Within r2SCAN+rVV10, BeO(0001)A on YFeO$_{3}$(110) is found to have a work of separation of 2.53 J m-2, a minimum distance across the interface d$_{min}$ of 1.57 Å and an interfacial dipole energy of -0.32 eV.
Pmn21 WTe2(001) on Fm-3m NaI(110) was studied in r2SCAN+rVV10 (remark: this method failed a lab check: work of separation), where its work of separation equals 0.21 J m-2.
Within r2SCAN+rVV10, NbP(103) on Ta$_{2}$O$_{5}$(110) (remark: this method failed a lab check: work of separation) is found to have a work of separation of 0.98 J m-2.
Within r2SCAN+rVV10, P-3m1 MgCl2(0001) on P-3m1 Hf2N2S(0001) is found to have a work of separation of 0.322 J m-2, a minimum distance across the interface d$_{min}$ of 3.27 Å and an interfacial dipole energy of -0.999 eV.
Within r2SCAN+rVV10, BiOI(001) on YNiSb(100) is found to have a work of separation of 0.67 J m-2 and a minimum distance across the interface d$_{min}$ of 2.66 Å.
P4/nmm ZrS(001) on P63mc GaN(10-10) was studied in r2SCAN+rVV10 (remark: this method failed a lab check: work of separation), where its work of separation equals 1.38 J m-2.
Within r2SCAN+rVV10, NiAs(10-11) on cubic ZnS(110) (remark: this method failed a lab check: work of separation) is found to have a work of separation of 0.982 J m-2.
Within r2SCAN+rVV10, the Bi$_{2}$O$_{3}$(010)–Ru(0001) interface (remark: this method failed a lab check: a work of adhesion's change between two substrates) is found to have a work of separation of 1.14 J m-2, a work of adhesion (capped at twice the metal surface energy) of 1.14 J m-2 and a wetting angle θ of 130 °.
Within r2SCAN+rVV10, HoS(100) on ZrS(001) is found to have a work of separation of 0.73 J m-2, a minimum distance across the interface d$_{min}$ of 2.73 Å and a contact potential difference Φ(HoS) − Φ(ZrS) of -0.85 eV.
Within r2SCAN+rVV10, PdCoO$_{2}$(01-12) on ScSi(010) is found to have a work of separation of 2.37 J m-2, a minimum distance across the interface d$_{min}$ of 1.93 Å and a contact potential difference Φ(PdCoO$_{2}$) − Φ(ScSi) of 2.42 eV.
R-3c Ga2O3(01-12) on R-3m AgScO2(0001) was studied in r2SCAN+rVV10, where its work of separation equals 1.05 J m-2, its minimum distance across the interface d$_{min}$ equals 2.11 Å and its interfacial dipole energy equals 0.26 eV.
Within r2SCAN+rVV10, CuBr(110) on AlInP$_{2}$(100) [zincblende (110)], fit 3 is found to have a work of separation of 0.91 J m-2, a closest atomic contact across the interface of 2.15 Å and a dipole at the interface of -0.55 eV.